DFT results

trigonal Pt3SSe5 (space group #156) was studied in PBE+D3(BJ), where its volume of the conventional unit cell equals 173.5 Å³, its number of atoms in the cell equals 9 and its volume per atom equals 19.27 Å³.

Within DFT-r2SCAN, tetragonal GaMn6TmGe5 (space group #119) is found to have a volume of the unit cell (26 atoms) of 415.7 Å³.

Within PBEsol+D3, trigonal ordered AlP0.5As0.5 (space group #156) is found to have a unit-cell volume (8 atoms) of 171.3 Å³.

Within DFT-PBEsol, YbPd5Al2 (space group I4/mmm) is found to have a unit cell volume of 245.3 Å³ and a number of atoms in the cell of 16.

tetragonal Ga6CoY (space group #123) was studied in DFT-r2SCAN, where its volume of the conventional unit cell (8 atoms) equals 137.2 Å³ and its volume per atom equals 17.15 Å³.

Within MACE-MPA-0 (machine-learned potential), tetragonal Ag3Ni (space group #139) is found to have a conventional cell volume of 129.5 Å³, a number of formula units Z of 2 and a volume per atom of 16.19 Å³.

Within SevenNet-l3i5 (machine-learned potential), orthorhombic PdBaGe3 (space group #42) is found to have a unit cell volume of 450.9 Å³ and a number of atoms in the cell of 20.

Within DFT (LDA), rhombohedral GeSe (space group #160) is found to have a cell volume (hexagonal axes, Z = 3) of 132.0 Å³ and a volume per atom of 22.00 Å³.

Within r²SCAN+rVV10, orthorhombic ScMgRbS3 (space group #63) is found to have a cell volume V (Z = 4) of 584.9 Å³.

Within DFT-r2SCAN, Mn3GaN (space group P4/mmm) is found to have a conventional cell volume of 61.30 Å³ and a number of atoms in the cell of 5.

monoclinic CuCd2GeO4 (space group #8) was studied in SevenNet-0 (machine-learned potential), where its volume of the conventional unit cell equals 228.5 Å³, its number of atoms in the cell equals 16 and its volume per atom equals 14.28 Å³.

SbB3N4 (space group P-6m2) was studied in rev-vdW-DF2, where its unit-cell volume (Z = 1) equals 90.56 Å³.

Within DFT-r2SCAN, orthorhombic FeY (space group #63) is found to have a unit cell volume (Z = 4) of 176.5 Å³.

Within DFT-PBE, Sc2In2AlGaN6 (space group Pm) is found to have a cell volume (12 atoms) of 135.1 Å³ and a volume per atom of 11.25 Å³.

Within r²SCAN+rVV10, monoclinic Hg2GeSe4 (space group #7) is found to have a cell volume V of 370.7 Å³ and a number of formula units Z of 2.

Within r²SCAN+rVV10, Sr2Mg2GaSn (space group P21/m) is found to have a unit cell volume of 344.7 Å³, a number of formula units Z of 2 and a volume per atom of 28.72 Å³.

Within DFT-r2SCAN, tetragonal Cr5Si3 (space group #140) is found to have a volume of the unit cell of 390.1 Å³, a number of atoms in the cell of 32 and a volume per atom of 12.19 Å³.

Within DFT-r2SCAN, hexagonal Al9Fe2Ba (space group #191) is found to have a unit cell volume of 217.0 Å³ and a number of atoms in the cell of 12.

tetragonal VIrSr2O6 (space group #87) was studied in DFT-r2SCAN, where its cell volume V (20 atoms) equals 236.2 Å³ and its volume per atom equals 11.81 Å³.

triclinic AlBa (space group #2) was studied in DFT-PBEsol, where its volume of the unit cell equals 271.0 Å³ and its number of formula units Z equals 4.

Within DFT-r2SCAN, monoclinic PbTi4SiN2 (space group #10) is found to have a conventional cell volume of 111.0 Å³ and a number of formula units Z of 1.

orthorhombic Zn4SSeTe2 (space group #25) was studied in DFT-PBEsol, where its cell volume (8 atoms) equals 159.0 Å³ and its volume per atom equals 19.88 Å³.

monoclinic Hg7Ag2P8I6 (space group #12) was studied in r²SCAN+rVV10, where its volume of the conventional unit cell (46 atoms) equals 1194 Å³.

Within DFT-r2SCAN, Ni2In-type InCu2 is found to have a unit cell volume (Z = 2) of 89.49 Å³.